Calculated properties

TiNi$_5$ (Cmmm, no. 65), (001) biaxial strain, ε = +1.5%
functional: DFT-PBEsol
volume per atom: 11.1 A^3/atom

Sr$_2$NiCu$_3$Ge$_4$ (P$\bar{4}$m2, no. 115)
functional: DFT-r2SCAN
volume per atom: 18.2 A^3/atom

Be2NpI8 (C2/m)
functional: r2SCAN+rVV10
volume per atom: 38.0 A^3/atom

C$_{11}$H$_{13}$BrO (P2$_1$, no. 4)
functional: r2SCAN+rVV10
volume per atom: 9.6 A^3/atom